compound & space group & system & method & result \\
\hline
MgB$_2$GeO$_6$ & R$\bar{3}$, rhombohedral & biaxial ε$_∥$ = +1.5%, (11$\bar{2}$0) plane & PBEsol & average volume per atom 9.0 A^3/atom \\
Ta$_4$Fe$_3$ & P6/mmm, hexagonal & - & r²SCAN & Ta spin moment magnitude (with SOC) 0.19 μB; Fe spin moment magnitude (with SOC) 2.08 μB; total spin moment (SOC included) 4.68 μB per formula unit \\